Simulation summary

Mg2Zn3Se2O3 (P1), in the Mg2Zn3S2O3 lattice / CAM-B3LYP / calculated energy gap: 5.2 eV
tetragonal yttrium niobate (I4_1/a), N_O defect, in the growth regime where the defect forms most readily / r²SCAN with HSE06 band edges (remark: further charges may be stable) / defect formation energy at mid-gap: 1.83 eV
ZnSiAs2(100) (I-42d) on ZnP2(001) (P4_32_12) / r²SCAN+rVV10 / interfacial work of separation: 0.606 J m⁻² / minimum atom–atom distance between film and substrate: 2.28 angstrom / interface dipole potential step ΔV: 0.629 eV
Ba2HBr2F (P-4m2), at 600 K / r²SCAN+rVV10 / 3rd-order/2nd-order force ratio in percent for thermal displacements with classical statistics: 29 / percentage contribution of four-phonon processes to the scattering of heat-carrying phonons: 25 / tunnelling contribution as a percentage of thermal conductivity: 11
CaMn2(P2O7)2 (P1) / r²SCAN+U / stiffness coefficient c44: 18.9 GPa / stiffness coefficient c55: 21.6 GPa / stiffness coefficient c66: 23.4 GPa / stiffness coefficient c14: 7.1 GPa / stiffness coefficient c15: -5.5 GPa / stiffness coefficient c16: -1.5 GPa
chalcopyrite AGSe / AMSET without the carriers' screening of phonons (r²SCAN's bands fitted to HSE06's, with spin-orbit coupling) / μh (AMSET, 600 K): 16 cm2/V·s / maximum p-type power factor at 600 K from AMSET: 9.2 μW/(cm K²) / S (AMSET, p = 10¹⁹ cm⁻³, T = 600 K): 388 μV K⁻¹ / maximum p-type thermoelectric figure of merit at 600 K (assumed κL): 0.37 / second-best-axis μp at 600 K computed with AMSET: 14 cm2/V·s / Fröhlich scattering rate for holes in the pristine material at 600 K: 135.7 per ps
BaLaCuO3 (Cmcm), (130) surface plane, top layer O, then CuO2, from the bulk band edges / HSE06 / surface electron affinity χ: 0.9 eV
P63/mmc Hf3Al3C5(0001) on Im-3m W(110), fit 3 / r²SCAN+rVV10 / interfacial work of separation: 3.81 J m⁻² / minimum atom–atom distance between film and substrate: 2.65 angstrom / contact potential difference (CPD): -1.16 eV
tungsten tetraboride (P6_3/mmc) / r2SCAN / real dielectric function ε1(633 nm): 3.7 / Im(ε) at 633 nm: 27
CaIrAs (I4_1md) / r2SCAN / spectral width of the hyperbolic regime: 0.00 eV / avg. Im ε_inter for λ from 800 to 2500 nm: 32
Zn2GeAs4 (Pnma), temp. 300 K / r2SCAN / 3rd-order/2nd-order force ratio in percent for thermal displacements with classical statistics: 18 / percentage contribution of four-phonon processes to the scattering of heat-carrying phonons: 7 / tunnelling contribution as a percentage of thermal conductivity: 4
Sr3CrN4 (Pnma) / r²SCAN shifted to the HSE06 gap / n∞: 2.46 / high-frequency dielectric constant: 6.07 / n at 589 nm: 2.65 / optical birefringence (λ → ∞): 0.052 / optical birefringence at 589 nm: 0.071 / direct absorption edge (α = 1 μm⁻¹): 2.91 eV